DFT results

We ran r²SCAN on HfScB4 (P6/mmm) (1 + 1 superlattice) and found that its ρλ along the c-axis is 12.79 10⁻¹⁶ Ω m².
When AgLaPt (P4/nmm) (on the lattice of MgLaPt) is calculated with PBEsol, the ρλ along the c-axis is 16.13 10⁻¹⁶ Ω m².
We ran PBEsol on BaZn2GeSn (I4mm) and found that its ρλ along the c-axis is 43.58 10⁻¹⁶ Ω m².